Simulation summary

Compound, Symmetry, Method, Remark, Result
Co2AlGe, No. 225, r²SCAN, -, volume of the conventional unit cell 184.0 Å³; number of atoms in the cell 16
ordered In0.25Ga0.75P0.5Sb0.5, No. 6, GGA-PBEsol, -, volume of the conventional unit cell (8 atoms) 202.3 Å³
hexagonal cesium trichlorovanadate(II), No. 194, LDA, not the ground state, volume of the conventional unit cell (10 atoms) 240.0 Å³
calcium hafnium oxide, No. 161, r²SCAN, -, "volume of the conventional unit cell (hexagonal axes, Z = 6) 390.3 Å³"
Pb3SnI8, No. 156, optB88-vdW, -, volume of the conventional unit cell (Z = 1) 510.9 Å³
Ti3O, No. 163, r²SCAN, -, volume of the conventional unit cell (16 atoms) 216.0 Å³; volume per atom 13.50 Å³
ordered GaP0.75Sb0.25, No. 38, GFN1-xTB (tight binding), -, volume of the conventional unit cell (16 atoms) 382.8 Å³
VWO5, Pmn21, GGA-PBEsol, -, volume of the conventional unit cell 175.4 Å³; number of atoms in the cell 14; volume per atom 12.53 Å³
NaAgC2, No. 187, PET-OMat-S+D3(BJ) (machine-learned potential), -, volume of the conventional unit cell (4 atoms) 85.86 Å³
VPtAl, No. 216, GGA-PBE, -, volume of the conventional unit cell 204.1 Å³; number of formula units Z 4
InAlO3, No. 155, r²SCAN, -, volume of the conventional unit cell (hexagonal axes) 316.2 Å³; number of atoms in the cell 30; volume per atom 10.54 Å³
La2Ge2Se, No. 166, GGA-PBEsol, -, volume of the conventional unit cell (hexagonal axes) 374.7 Å³; number of formula units Z 3; volume per atom 24.98 Å³